Task: estimate the vdW-DF2 result for Sc4C2SbTe (P-6m2).
Answer: calculated electronic band gap 0.00 eV

Q: What does r²SCAN+U give for KCaPuCl6 (P-31c)?
A: The calculated electronic band gap is 2.03 eV.